formula & symmetry & system & method & μe (AMSET, 600 K, second-best axis) [cm²/Vs] & ratio of POP to total scattering rate for electrons in the pristine crystal at T = 600 K [%] & 1/τ_POP (electrons, pure crystal, 600 K) [per ps] & electron mobility at n = 10¹⁹ cm⁻³ and 600 K (AMSET) [cm²/Vs] & AMSET n-type conductivity at 600 K for n = 10¹⁹ cm⁻³ [S/cm] & conduction-band deformation potential [eV] \\
\hline
MgAg2SiTe4 & I-4, #82 & temperature: 600, carriers: electrons, doping: 19 & r²SCAN & 68 & 88 & 65.8 & 46 & 73 & 3.6 \\